compound & symmetry & functional & ΔE(VB1–VB2) [eV] \\
\hline
Fr2KYCl6 & Fm-3m & r2SCAN+rVV10 & 0.00 \\
3R-GaSe & - & r2SCAN+rVV10 & 1.21 \\
BaAu2(SO4)4 & C2/m & r2SCAN & 0.13 \\
Cd2TeS & I-42d & r2SCAN+rVV10 & 0.07 \\
C7H5AgN4 & P21/c & r2SCAN+rVV10 & 0.00 \\
Li3Pm2DyS6 & C2/m & r2SCAN & 0.12 \\
BaMo3O10 & P21/c & r2SCAN & 0.00 \\
Ca3SnS4 & P4/mmm & r2SCAN & 2.79 \\